r2SCAN+rVV10 gives In2UI8 [C2/m] an energy above the convex hull of 86 meV per atom, an energy of cohesion of 2.84 eV per atom, a crystal density of 4.77 g/cc and an energy of formation including the spin-orbit interaction of -0.744 eV per atom.
r2SCAN+rVV10 predicts that monoclinic BrClTe2 [#12] has an energy above the convex hull of 22 meV per atom, an energy of cohesion of 2.32 eV per atom, a crystal density of 4.87 g/cc and an energy of formation including the spin-orbit interaction of -0.363 eV per atom.
r2SCAN+U+rVV10 predicts that monoclinic Cl5HgMnRb [#15] has an energy above the convex hull of 60 meV per atom, a crystal density of 3.76 g/cc and an energy of formation including the spin-orbit interaction of -1.434 eV per atom.
r²SCAN gives monoclinic CsNpO6Pu [#12] an energy above the convex hull of 39 meV per atom, an energy of cohesion of 5.73 eV per atom and a crystal density of 6.89 g/cc.
r2SCAN+U predicts that triclinic Fe3LiO4 [#2] has an energy above the convex hull of 27 meV per atom and a crystal density of 5.21 g/cc.
r²SCAN predicts that monoclinic Ca2O2S2Sn [#12] has an energy above the convex hull of 64 meV per atom, an energy of cohesion of 4.86 eV per atom, a crystal density of 3.86 g/cc and an energy of formation including the spin-orbit interaction of -2.141 eV per atom.
r2SCAN+U predicts that rhombohedral MnO3Sn [#167] has an energy above the convex hull of 51 meV per atom, a crystal density of 6.23 g/cc and an energy of formation including the spin-orbit interaction of -1.927 eV per atom.
r2SCAN+U gives monoclinic CeCl5Sc [#11] an energy above the convex hull of 57 meV per atom and a crystal density of 3.48 g/cc.
r²SCAN gives cubic O6Sr2TaY [#225] an energy above the convex hull of 67 meV per atom, an energy of cohesion of 6.67 eV per atom, a crystal density of 6.19 g/cc and an energy of formation including the spin-orbit interaction of -3.402 eV per atom.
r2SCAN+rVV10 gives monoclinic Ag2F8NaTc [#10] an energy above the convex hull of 46 meV per atom, an energy of cohesion of 3.84 eV per atom and a crystal density of 4.76 g/cc.
r²SCAN gives rhombohedral As3Li3Mg5Sn [#160] an energy above the convex hull of 34 meV per atom, an energy of cohesion of 2.80 eV per atom, a crystal density of 3.16 g/cc and an energy of formation including the spin-orbit interaction of -0.702 eV per atom.
r2SCAN+rVV10 gives monoclinic PbSr5Te6 [#12] an energy above the convex hull of 10 meV per atom, an energy of cohesion of 4.09 eV per atom, a crystal density of 5.33 g/cc and an energy of formation including the spin-orbit interaction of -1.747 eV per atom.
r2SCAN+U predicts that monoclinic O4TiV [#14] has an energy above the convex hull of 55 meV per atom and a crystal density of 4.23 g/cc.
r²SCAN gives trigonal BrCa6I2N3 [#164] an energy above the convex hull of 4 meV per atom, an energy of cohesion of 4.02 eV per atom, a crystal density of 3.88 g/cc and an energy of formation including the spin-orbit interaction of -1.457 eV per atom.
r²SCAN gives monoclinic ClGdO4Se [#12] an energy above the convex hull of 0.0 meV per atom, an energy of cohesion of 4.63 eV per atom and a crystal density of 4.83 g/cc.
r²SCAN predicts that Na4CeNp3S8 [R-3m] has an energy above the convex hull of 0.0 meV per atom, an energy of cohesion of 4.79 eV per atom, a crystal density of 5.13 g/cc and an energy of formation including the spin-orbit interaction of -1.920 eV per atom.